Calculated properties

| crystal | space group | system | functional | result |
|---|---|---|---|---|
| SiSe | Cmc21 | - | HSE06+D3 | HSE06 maximum zone-center phonon frequency without the non-analytical term correction 559 1/cm; HSE06 differential Raman cross section per unit volume of the most intense peak above 50 cm⁻¹ 4669.3 10⁻⁹ per cm and steradian; integrated intensity of the strongest Raman mode normalized to the total spectral area, calculated with HSE06 45 %; total Raman scattering efficiency above 50 cm⁻¹ (HSE06, LO modes excluded) 10383.6 10⁻⁹ per cm and steradian; position of the strongest Raman peak (HSE06) 67 1/cm |
| LHO pyrochlore | - | Hf antisite on the La site (Hf_La), in the growth that favours it most | r²SCAN with HSE06 band edges | defect formation energy at the valence band maximum (q = +1) -3.62 eV; defect formation energy at the valence band maximum (q = 0) 1.22 eV; defect formation energy at the valence band maximum (q = -1) 6.38 eV; defect formation energy at the valence band maximum (q = -2) 11.37 eV; defect formation energy at the valence band maximum (q = -3) 16.82 eV |
| Sc5AsP4 | I4/m | - | DFT-r2SCAN | elastic modulus c11 209 GPa; elastic modulus c12 52.1 GPa; elastic modulus c13 39.0 GPa; elastic modulus c33 223 GPa; elastic modulus c44 54.7 GPa; elastic modulus c66 67.9 GPa |
| RaMoN3 | C2/m | - | DFT-r2SCAN | electron DOS effective mass 6.6 mₑ; effective DOS Nc (T = 300 K) 4.3e+20 cm⁻³; spacing of the two lowest CBs 0.90 eV; effective hole mass 2.3 mₑ; hole DOS effective mass 3.7 mₑ; Nv at 300 K 1.8e+20 cm⁻³ |
| SrAu2Al2 | P4/nmm | - | DFT-r2SCAN | F_vib including zero-point energy at 50 K 26 meV/atom; F_vib including zero-point energy at 100 K 20 meV/atom; F_vib including zero-point energy at 200 K -4 meV/atom; F_vib including zero-point energy at 298 K -40 meV/atom; F_vib including zero-point energy at 600 K -192 meV/atom; F_vib including zero-point energy at 1000 K -453 meV/atom |
| Zr3CuAu2Ga3Sn3 | P-1 | -1% biaxial strain in the (010) plane | PET-MAD-S 1.6 (machine-learned potential) | lowest optical phonon frequency at Γ (imaginary shown as negative) 36.93 1/cm |
| HfTi2InC | P4/mmm | - | PET-OMat-S (machine-learned potential) | lowest optical phonon frequency at Γ (imaginary shown as negative) 118.6 1/cm |
| NaBa4Ru3O12 | P63mc | at 600 K | DFT-r2SCAN | lattice thermal conductivity κL 1.2 W m⁻¹ K⁻¹; lattice thermal conductivity κl in the absence of isotopic disorder 1.2 W m⁻¹ K⁻¹; lattice thermal conductivity including grain-boundary scattering (100 nm grains) 1.1 W m⁻¹ K⁻¹; phononic thermal diffusivity 0.42 mm²/s; constant-volume volumetric heat capacity ρc_v 2.78 MJ/(m³ K); heat-capacity-weighted relative anharmonic linewidth (% of phonon frequency) 5.5 |
| K2Li2Ba4Ag4Po3Te9 | P1 | - | r²SCAN+rVV10 | magnetization M 0.00 Bohr magnetons per atom |
| CaCo2Ga2B | P4/mmm | - | DFT-r2SCAN | n(Co 3d) per atom summed over filled states 7.9; normalized first moment of the occupied Co 3d projected density of states about EF -1.99 eV; n(Ga 4s) per atom summed over filled states 1.3; normalized first moment of the occupied Ga 4s projected density of states about EF -6.65 eV; n(Ga 4p) per atom summed over filled states 2.5; normalized first moment of the occupied Ga 4p projected density of states about EF -2.91 eV |
| Zn (0001)/Cs (110) interface | - | - | r²SCAN+rVV10 | ideal work of separation 0.726 J/m^2; shortest nearest-neighbour distance across the interface 3.40 angstrom; Φ(film) − Φ(substrate) 2.14 eV |
| MgNa2SnTe4 | I-4 | on the lattice of MgAg2SnTe4 | DFT-PBEsol | mean NN distance 2.728 angstrom; ⟨dNN⟩ (Na site, 4-fold coordination) 2.847 angstrom |
| YbPt(CO3)2 | P-1 | - | DFT-r2SCAN | calculated bandgap 0.00 eV |
| SrDySi4N7 | P63mc | - | DFT-r2SCAN | electron effective mass in the ab plane 0.44 mₑ; effective mass of electrons along the crystallographic c axis 0.61 mₑ |
| Sc8Se3S4 | C2/m | - | r²SCAN with the coupling to phonons | electronic heat capacity coefficient γel (r2SCAN functional) 22.80 mJ/(mol K²) |
| Fe2PdI8 | C2/m | - | r²SCAN+U+rVV10 | me* at 40° from the ab-plane normal 4.1 mₑ; electron mass parallel to the b-axis 9.7 mₑ |